Simulation summary

- non-crystalline SiO2-GeO2-CaO (34 mol% GeO2 and 11 mol% CaO, balance SiO2): r2SCAN with HSE06's shift (remark: a learned potential made the glass) theoretical Tauc gap energy ET 5.579 eV, RI at 633 nm 1.567
- non-crystalline MgO-doped SiO2 (5 mol% MgO): r2SCAN with HSE06's shift (remark: a learned potential made the glass) theoretical Tauc gap energy ET 7.607 eV, RI at 633 nm 1.469
- amorphous As14Se86: r2SCAN with HSE06's shift (remark: a learned potential made the glass; this method failed a lab check: Tauc gap, between like materials) theoretical Tauc gap energy ET 1.481 eV
- amorphous Ge16Te63Se21: r2SCAN with HSE06's shift (remark: a learned potential made the glass; this method failed a lab check: Tauc gap, between like materials) theoretical Tauc gap energy ET 0.747 eV
- non-crystalline HfO2-Al2O3-ZrO2-Sc2O3 (14.7 mol% Al2O3, 10.6 mol% ZrO2 and 2.9 mol% Sc2O3, balance HfO2): r2SCAN with HSE06's shift (remark: a learned potential made the glass) theoretical Tauc gap energy ET 5.365 eV, RI at 633 nm 2.029
- non-crystalline B2O3-Na2O-Al2O3 (21 mol% Na2O and 10 mol% Al2O3, balance B2O3): r2SCAN with HSE06's shift (remark: a learned potential made the glass) theoretical Tauc gap energy ET 7.134 eV, RI at 633 nm 1.490
- non-crystalline HfO2-Al2O3-TiO2-Nb2O5 (28.9 mol% TiO2, 19.1 mol% Al2O3 and 12.5 mol% Nb2O5, balance HfO2): r2SCAN with HSE06's shift (remark: a learned potential made the glass) theoretical Tauc gap energy ET 4.363 eV, RI at 633 nm 2.084